Calculated properties

[DFT (r2SCAN)] antifluorite dimagnesium stannide [No. 225]: enthalpy of formation = -0.26 eV per atom [expt.: formation enthalpy = -76.57 kJ/mol, or -0.2645 eV/atom (antifluorite, 300 K)]
[DFT (r2SCAN)] hexagonal As3Ba3Pt2Rh [No. 189]: ρ = 8.06 g/cm^3, cohesive energy (E_coh) = 4.55 eV per atom, DOS(EF) = 0.98 per eV per atom
[PET-OMat-S+D3(BJ) (machine-learned potential)] rhombohedral MoSeTe [No. 160]: lowest Γ-point phonon frequency excluding acoustic modes (imaginary reported as negative) = 142.1 cm^-1, lattice thermal conductivity (κxx + κyy + κzz)/3 at 300 K = 19.44 W/mK, phonon thermal conductivity κph in the plane normal to c at 300 K = 27.37 W/mK, lattice thermal conductivity parallel to c (300 K) = 3.587 W/mK, κl,avg (300 K, no isotope scattering) = 20.96 W/mK
[DFT (r2SCAN)] RbHg3 [P63/mmc], no spin: volume = 33.1 Å^3/atom
[DFT (r2SCAN)] orthorhombic Cd5Mg2Se5Te2 [No. 44]: net spin moment = 0.00 μ_B/atom
[r2SCAN+rVV10] tetragonal LaMnOSb [No. 129]: ρ = 6.46 g/cm^3, energy above the convex hull of competing phases = -103 meV/atom, cohesive energy (E_coh) = 5.38 eV per atom
[DFT (r2SCAN)] rhombohedral AgKLa2S4 [No. 160]: ρ = 4.17 g/cm^3, energy above the convex hull of competing phases = 40 meV/atom, cohesive energy (E_coh) = 4.81 eV per atom
[time-dependent LDA] tetragonal CsAlCl4 (caesium tetrachloroaluminate) [No. 88]: TDDFT principal electron energy-loss peak position = 20.6 eV
[DFT (r2SCAN)] hexagonal PtSiTh [No. 187]: enthalpy of formation = -1.25 eV per atom
[DFT (PBE)] trigonal AlBNP [No. 156], uniaxially strained by +1% along [11-20]: effective mass of electrons = 0.27 mₑ
[DFT (r2SCAN)] monoclinic Al3BO6 [No. 4]: bulk modulus K = 228 GPa
[DFT (r2SCAN)] rhombohedral Al3CrO6 [No. 146] (remark: the magnetic order is undecided): net spin moment = 0.30 μ_B/atom
[r2SCAN+rVV10] tetragonal GeO2 (germanium(IV) oxide) [No. 92]: enthalpy of formation = -1.78 eV per atom [expt.: GeO2 (phase not stated): formation enthalpy = -535 kJ/mol]
[DFT (r2SCAN)] MgAl2GeAs4 [I-4], interstitial H: H binding energy (one added atom) = -1.13 eV, lattice volume expansion due to a single hydrogen interstitial = 14.0 Å³, change in total magnetization of the cell upon insertion of one H atom = 0.00 μ_B
[DFT (r2SCAN)] hexagonal SrSi2 (strontium disilicide) [No. 191]: optical transmission window width above the lowest-energy plasmon = 0.00 eV, energy width of the hyperbolic regime = 0.10 eV, chroma = 35, L* = 77, a* (redness/greenness) = 5, colour coordinate b* = 34
[phonons alone in r2SCAN, at 300 K] LiPd2Cu [R-3m]: electron MFP at 300 K from r²SCAN = 25.9 nm
[DFT (PBE)] TiSiC2 [P-4m2]: bulk modulus K = 186 GPa
[DFT (r2SCAN)] monoclinic BBa2InS5 [No. 8]: ρ = 3.89 g/cm^3, energy above the convex hull of competing phases = 78 meV/atom, cohesive energy (E_coh) = 4.51 eV per atom
[DFT (PBE)] tetragonal Cu2K2S4Ti [No. 132]: enthalpy of formation = -1.07 eV per atom
[r2SCAN+rVV10] tetragonal Cs2InNbSe4 [No. 121]: ρ = 4.66 g/cm^3, energy above the convex hull of competing phases = 110 meV/atom, cohesive energy (E_coh) = 3.82 eV per atom
[DFT-LDA] gamma-titanium monoaluminide [No. 123] (remark: without LO-TO splitting): highest-frequency Γ mode without LO–TO splitting = 318 cm^-1
[DFT (r2SCAN)] hexagonal C2HfW [No. 187]: enthalpy of formation = -0.40 eV per atom
[r2SCAN+U] monoclinic FeLiO4Ti [No. 8] (remark: the magnetic order is undecided): ferromagnetic stabilization energy relative to the lowest competing magnetic order = -81 meV per magnetic atom
[r2SCAN+rVV10] rhombohedral Cl3GeNa [No. 148]: net spin moment = 0.00 μ_B/atom